SevenNet-l3i5 (machine-learned potential) predicts that KMgTlF4 (#107) has a C44 of 11.71 GPa, a Voigt-Reuss-Hill Poisson ratio ν_VRH of 0.291, a polycrystalline longitudinal sound velocity of 3.561 km/s, a polycrystalline shear wave velocity of 1.932 km/s and an elastic Debye temperature θD of 252.9 K.
Stillinger-Weber (force field) predicts that CdHg3Zn3Te7 (R3m) has a C44 of 14.48 GPa, a Voigt-Reuss-Hill Poisson ratio ν_VRH of 0.334, a polycrystalline longitudinal sound velocity of 3.227 km/s, a polycrystalline shear wave velocity of 1.610 km/s and an elastic Debye temperature θD of 170.7 K.
SevenNet-0 (machine-learned potential) predicts that Mg3CdO4 (P4/nmm) has a C44 of 72.16 GPa, a Voigt-Reuss-Hill Poisson ratio ν_VRH of 0.309, a polycrystalline longitudinal sound velocity of 7.205 km/s, a polycrystalline shear wave velocity of 3.791 km/s and an elastic Debye temperature θD of 569.0 K.
As measured, InAs (F-43m) has a Poisson's ratio of 0.3, a longitudinal speed of sound of 4.2 km/s and a transverse speed of sound of 2.35 km/s. As measured, InAs (sphalerite, F-43m) has a Debye temperature of 249 K (0 K). As measured, InAs (zinc blende, F-43m) has a microindentation hardness of 330 kgf/mm², or 3.24 GPa (20 g load, PMT-3 microhardness tester). DFT-PBEsol gives wurtzite indium arsenide a C44 of 20.94 GPa, a Voigt-Reuss-Hill Poisson ratio ν_VRH of 0.301, a HV (empirical estimate) of 3.840 GPa, a polycrystalline longitudinal sound velocity of 4.004 km/s, a polycrystalline shear wave velocity of 2.135 km/s and an elastic Debye temperature θD of 233.2 K.
MACE-MPA-0 (machine-learned potential) predicts that Ti4Ir (#87) has a C44 of 64.13 GPa, a frequency of the highest optical mode at Γ in the computed cell of 244.7 cm⁻¹, a Voigt-Reuss-Hill Poisson ratio ν_VRH of 0.352, a polycrystalline longitudinal sound velocity of 5.396 km/s, a polycrystalline shear wave velocity of 2.578 km/s and an elastic Debye temperature θD of 342.1 K.
MACE-MPA-0 (machine-learned potential) predicts that Y4Zn2Al (#166) has a C44 of 23.62 GPa, a Voigt-Reuss-Hill Poisson ratio ν_VRH of 0.312, a polycrystalline longitudinal sound velocity of 4.085 km/s, a polycrystalline shear wave velocity of 2.136 km/s and an elastic Debye temperature θD of 242.2 K.
PET-OMAD-S (machine-learned potential) gives ZnAuAlTe4 (#82) a C44 of 4.17 GPa and a Voigt-Reuss-Hill Poisson ratio ν_VRH of 0.432.
PET-OMat-S (machine-learned potential) gives Hf5AgIn4 (#123) a C44 of 71.32 GPa, a Voigt-Reuss-Hill Poisson ratio ν_VRH of 0.296, a polycrystalline longitudinal sound velocity of 3.736 km/s, a polycrystalline shear wave velocity of 2.010 km/s and an elastic Debye temperature θD of 241.3 K.
DFT-PBEsol predicts that BaSrSn2F12 (#166) has a C44 of 16.84 GPa, a frequency of the highest optical mode at Γ in the computed cell of 573.0 cm⁻¹, an optical transition energy (median) of 12.59 eV, a Voigt-Reuss-Hill Poisson ratio ν_VRH of 0.350, a polycrystalline longitudinal sound velocity of 4.075 km/s and a polycrystalline shear wave velocity of 1.958 km/s.
MACE-MPA-0 (machine-learned potential) gives NiCd8 (#139) a C44 of 6.77 GPa and a Voigt-Reuss-Hill Poisson ratio ν_VRH of 0.440.
PET-MAD-S 1.6 (machine-learned potential) gives La5SeP4 (R-3m) a C44 of 57.20 GPa, a Voigt-Reuss-Hill Poisson ratio ν_VRH of 0.243, a polycrystalline longitudinal sound velocity of 4.815 km/s, a polycrystalline shear wave velocity of 2.805 km/s and an elastic Debye temperature θD of 306.0 K.
HISS predicts that Zr2Tl (#139) has a C44 of 102.8 GPa.
PET-MAD-S 1.6 (machine-learned potential) predicts that Ti4Ru5Al (P4/mmm) has a C44 of 69.97 GPa and a Voigt-Reuss-Hill Poisson ratio ν_VRH of 0.258.
MACE-MPA-0 (machine-learned potential) predicts that MgCdO2 (R3m) has a C44 of 23.67 GPa, a Voigt-Reuss-Hill Poisson ratio ν_VRH of 0.352, a polycrystalline longitudinal sound velocity of 5.341 km/s, a polycrystalline shear wave velocity of 2.550 km/s and an elastic Debye temperature θD of 350.0 K.
PET-OMAD-S (machine-learned potential) gives TiAgAl2 (#187) a C44 of 84.98 GPa, a Voigt-Reuss-Hill Poisson ratio ν_VRH of 0.210, a polycrystalline longitudinal sound velocity of 5.734 km/s, a polycrystalline shear wave velocity of 3.472 km/s and an elastic Debye temperature θD of 453.2 K.
SevenNet-0 (machine-learned potential) gives CaBeAsH (P3m1) (on the lattice of CaBePH) a C44 of 42.08 GPa, a Voigt-Reuss-Hill Poisson ratio ν_VRH of 0.283, a polycrystalline longitudinal sound velocity of 5.887 km/s, a polycrystalline shear wave velocity of 3.237 km/s and an elastic Debye temperature θD of 448.2 K.
PET-OMAD-S (machine-learned potential) gives In3GaAs3Sb (P4/mmm) a C44 of 8.18 GPa and a Voigt-Reuss-Hill Poisson ratio ν_VRH of 0.345.
PET-OMat-S (machine-learned potential) predicts that CdHg3S3Te (R3m) has a C44 of 12.68 GPa, a Voigt-Reuss-Hill Poisson ratio ν_VRH of 0.349, a polycrystalline longitudinal sound velocity of 3.086 km/s, a polycrystalline shear wave velocity of 1.487 km/s and an elastic Debye temperature θD of 161.7 K.
HISS predicts that Gd3ScO (Pm-3m) (remark: not the ground state) has a C44 of 60.09 GPa, a largest on-site spin moment of 7.262 μB, a Voigt-Reuss-Hill Poisson ratio ν_VRH of 0.243, a polycrystalline longitudinal sound velocity of 4.264 km/s, a polycrystalline shear wave velocity of 2.485 km/s and an elastic Debye temperature θD of 281.7 K.
PET-MAD-S 1.6 (machine-learned potential) predicts that Ti6IrCu (I4/mmm) has a C44 of 88.94 GPa, a Voigt-Reuss-Hill Poisson ratio ν_VRH of 0.317, a polycrystalline longitudinal sound velocity of 5.096 km/s, a polycrystalline shear wave velocity of 2.638 km/s and an elastic Debye temperature θD of 350.1 K.
DFT (r2SCAN) predicts that Cs2MgMnF6 (P4/mmm) has a C44 of 44.79 GPa, a largest on-site spin moment of 4.631 μB, a Voigt-Reuss-Hill Poisson ratio ν_VRH of 0.274, a polycrystalline longitudinal sound velocity of 4.993 km/s, a polycrystalline shear wave velocity of 2.784 km/s and an elastic Debye temperature θD of 371.1 K.
MACE-MPA-0 (machine-learned potential) predicts that Ca3Ag2Al (#123) has a C44 of 25.70 GPa, a Voigt-Reuss-Hill Poisson ratio ν_VRH of 0.248, a polycrystalline longitudinal sound velocity of 3.968 km/s, a polycrystalline shear wave velocity of 2.295 km/s and an elastic Debye temperature θD of 256.9 K.
SevenNet-l3i5 (machine-learned potential) predicts that KAgTe (#189) has a C44 of 7.42 GPa, a frequency of the highest optical mode at Γ in the computed cell of 138.9 cm⁻¹, a Voigt-Reuss-Hill Poisson ratio ν_VRH of 0.353, a polycrystalline longitudinal sound velocity of 2.853 km/s, a polycrystalline shear wave velocity of 1.360 km/s and an elastic Debye temperature θD of 148.5 K.
hybrid DFT (HSE06) gives MoRhCu2 (#123) (remark: doubtful: it relaxed to a cell whose proportions differ from the given one's by over 8%) a C44 of 49.78 GPa.